Crystal & Symmetry & Case & Functional & Remark & Result \\
\hline
ordered spinel lithium ferrite & - & - & r²SCAN+U & - & Li RMS displacement per axis at 0 K 0.086 Å; Fe RMS displacement per axis at 0 K 0.038 Å; O RMS displacement per axis at 0 K 0.054 Å \\
CsLiSO4 (cesium lithium sulfate) & P21/c, No. 14 & - & HSE06 & - & electronic part of the relative permittivity (εel) 2.28; real part of the refractive index 1.51; birefringence magnitude 0.004; reflectivity below the band gap 0.041; electronic polarizability 8.13 Å³ per formula unit \\
TiCo10B3 & Fm-3m, No. 225 & - & r2SCAN & - & saturation magnetic polarisation Js 0.93 T; spin polarization at the Fermi level -51 % \\
ZrN(100) (Fm-3m)/Bi2TeO6(010) (Cmce) & - & - & r²SCAN+rVV10 & - & closest atomic contact across the interface 1.89 Å; interface dipole potential -4.06 eV \\
ZrSnGe2Si4O16 & Cm, No. 8 & - & PBEsol & - & formation enthalpy -2.40 eV/atom \\
CuMg2GaSe4 & I-42m & electrons & HSE06 + SOC & - & S at carrier concentration 1e+18 cm⁻³ and T = 900 K -420 μV/K; S at carrier concentration 1e+19 cm⁻³ and T = 900 K -231 μV/K; S at carrier concentration 1e+20 cm⁻³ and T = 900 K -96 μV/K \\
Mg3PdCu2In3 & P-62m, No. 189 & - & r2SCAN & - & 400–700 nm absorption cross section per volume of a sphere in water in the small-particle limit 9.6 μm²/μm³; 700–1350 nm absorption cross section per volume of a sphere in water in the small-particle limit 3.5 μm²/μm³ \\
TaSi2N4 & R3m, No. 160 & - & r2SCAN & - & formation enthalpy -1.18 eV/atom \\
SrPtAuSn2 & - & film with its surfaces parallel to the (100) planes, slab thickness of about 9 Å, indexed in the ordered cell, Sn atoms nearest the surface replaced with In & r2SCAN & doubtful & DOS near EF (about ±0.2 eV) 0.507 states/eV per atom \\
HfTe2O5F2 & Cmme, No. 67 & - & HSE06+D3 & - & total magnetic moment per atom 0.00 Bohr magnetons per atom \\
NaSrRhH6 & F-43m & - & r2SCAN & - & position of the highest-frequency peak in the hydrogen NQR spectrum 0.055 MHz \\
K2RbBiF6 & R3, No. 146 & - & vdW-DF-cx & - & bulk modulus K 33 GPa \\
Ti2InS & R3m & - & r2SCAN & - & nearest-neighbour Ti–S distance 2.35 Å; nearest-neighbour Ti–In distance 2.98 Å \\
Ge2Sb2Te5(0001) (P-3m1)/Bi2Se3(0001) (R-3m) & - & - & r²SCAN+rVV10 & - & work of separation per unit area 0.33 J/m^2; closest atomic contact across the interface 3.77 Å \\
RbAuTe & Pmma, No. 51 & 300 K & r²SCAN+rVV10 & - & median phonon MFP for thermal transport 5.3 nm; v_median of heat-carrying phonons 1.1 km/s; median lifetime of heat-carrying phonons 5.6 ps \\
CaYPd4Si2P2 & P4mm, No. 99 & uniaxially strained by +3% along [110] & SCAN & - & DOS near EF (about ±0.2 eV) 0.393 states/eV per atom; elastic strain energy 4.259 meV/atom; σ (uniaxial, tension positive) 2.542 GPa \\
Lu3Ru2In & Cmcm, No. 63 & - & rev-vdW-DF2 & - & volumetric mass density 11.61 g cm⁻³; formation energy ΔEcp relative to the most competing phases 91 meV/atom; D(EF) 0.57 per eV per atom \\
Tl2IF & Pnma & - & r²SCAN+rVV10 & - & Tl 6s orbital occupancy per atom 1.8; normalized first moment of the occupied Tl 6s projected density of states about the VBM -3.52 eV; Tl 6p orbital occupancy per atom 0.8; normalized first moment of the occupied Tl 6p projected density of states about the VBM -3.38 eV; I 5p orbital occupancy per atom 5.2; normalized first moment of the occupied I 5p projected density of states about the VBM -1.26 eV \\
Lu2Ti2O7 (lutetium titanate) & C2/m, No. 12 & +3% strain along [001], no Poisson relaxation & PET-OMat-S (machine-learned potential) & - & lowest ω_opt(Γ) (< 0 if imaginary) 99.22 cm-1 \\
TaWB2 & Pmc21, No. 26 & - & r2SCAN & - & stiffness coefficient c44 173 GPa; stiffness coefficient c55 276 GPa; stiffness coefficient c66 215 GPa \\
Tl2Sc2UTe6 & C2/m & - & r²SCAN+rVV10 & - & energy above the convex hull 36 meV/atom; cohesive energy 4.14 eV/atom; volumetric mass density 6.57 g cm⁻³; ΔEf with SOC -1.005 eV/atom \\
LiAuS & Cmcm, No. 63 & - & HSE06 & - & formation enthalpy -0.76 eV/atom \\
VS (vanadium monosulfide) & P63/mmc, No. 194 & (11-20)-oriented surface, S-terminated, with V beneath, from the bulk band edges & HSE06 & - & valence band maximum below the vacuum level 5.68 eV \\
CaBi2O4 & C2/m, No. 12 & - & r²SCAN+rVV10 & - & V/N 16.9 A^3/atom \\
Fe2TaSn & Fm-3m & - & r²SCAN + SOC & - & Fe orbital magnetic moment (spin quantization axis along c) 0.069 μ_B; orbital moment per Fe atom (M ∥ a) 0.063 μ_B \\
ordered LaGa2.5Al0.5 & Amm2, No. 38 & - & r2SCAN & - & D(EF) 0.30 per eV per atom \\
Hf4S & P2/c, No. 13 & - & r2SCAN & - & real part of the dielectric constant at a wavelength of 633 nm 5.1; imaginary part of the dielectric function at 633 nm 24 \\
Cs3YRu4Si2P2 & P4/nmm & (001) surface, another cut & r²SCAN+rVV10 & - & surface energy per unit area 0.13 J/m^2 \\
NiRhF6 & R-3 & - & HSE06 & - & V/N 12.5 A^3/atom \\
MoF5 (molybdenum pentafluoride) & C2/m, No. 12 & - & HSE06 & - & magnitude of the largest Mo magnetic moment within atomic spheres 0.49 μ_B \\
Y2FeNpO8 & Cmmm, No. 65 & - & r²SCAN+U & - & hole effective mass along the a axis 1.6 m_0; c-axis hole effective mass 3.9 m_0; hole eff. mass (b direction) 17 m_0 \\
Ca4Pt3Au & P4/mmm, No. 123 & - & r2SCAN & - & stiffness coefficient c11 117 GPa; stiffness coefficient c12 46.9 GPa; stiffness coefficient c13 53.9 GPa; stiffness coefficient c33 107 GPa; stiffness coefficient c44 34.5 GPa; stiffness coefficient c66 28.0 GPa \\